With rVV10, we obtain for TaPtS4 (space group P2/m) a cell volume of 122.9 Å³ and a number of formula units Z of 1.
With LDA, we obtain for rock-salt ZrC (space group Fm-3m) a cell volume (8 atoms) of 99.49 Å³.
Calculations on Sm-211 (CuSm2BaO5) with r2SCAN0 yield a cell volume (Z = 4) of 513.0 Å³ and a volume per atom of 14.25 Å³.
Calculations on MoNbTe4 (space group No. 187) with r2SCAN+rVV10 yield a cell volume (Z = 1) of 161.5 Å³ and a volume per atom of 26.92 Å³.